Computed values

[PBEsol] Cr2Co3Ir3 (Fmmm), +2.25% uniaxial strain along [100] (remark: doubtful): largest Cr–ligand distance in the first coordination shell = 2.581 Å, mean transverse normal strain = -0.506 %
[PBEsol] Cr3Fe5 (Cmmm), -2% biaxial strain in the (001) plane (remark: doubtful): largest Cr–ligand distance in the first coordination shell = 2.478 Å, lattice strain perpendicular to the (001) planes = 2.359 %